Calculations on SrHOCl in C2/m with PBEsol yield a unit cell volume of 290.6 Å³ and a number of atoms in the cell of 16.
Calculations on Ta7Si in I4/mmm with PET-OMat-S (machine-learned potential) yield a unit cell volume of 283.3 Å³, a number of formula units Z of 2 and a volume per atom of 17.71 Å³.
With PBE+D3(BJ), we obtain for SiSeS in Ima2 a unit cell volume of 306.9 Å³ and a number of atoms in the cell of 12.
With r²SCAN, we obtain for PbNb2S4 in R-3m a unit cell volume (hexagonal axes, 21 atoms) of 446.0 Å³.
Calculations on AlTeBr in Pca21 with r2SCAN+rVV10 yield a unit cell volume of 390.2 Å³ and a number of formula units Z of 4.
Calculations on In2GaAlSb4 in P3m1 with PBEsol yield a unit cell volume of 260.5 Å³ and a number of formula units Z of 1.
With r²SCAN, we obtain for ScZr3C2 in P2/m a unit cell volume (Z = 8) of 837.1 Å³.
With r²SCAN, we obtain for ordered In0.2Ga0.8P0.2As0.8 in R3m a unit cell volume (hexagonal axes) of 700.1 Å³ and a number of atoms in the cell of 30.
Calculations on W3Ni in Pm-3m with PBEsol yield a unit cell volume of 57.62 Å³ and a number of atoms in the cell of 4.
With WC, we obtain for Cu2S in Pn-3m a unit cell volume of 117.4 Å³ and a number of formula units Z of 2.
With PBE, we obtain for Nb2CN in I4/mmm a unit cell volume (32 atoms) of 353.3 Å³ and a volume per atom of 11.04 Å³.
With PBEsol, we obtain for ilmenite AgSbO3 in R-3 a unit cell volume (hexagonal axes, Z = 6) of 409.4 Å³.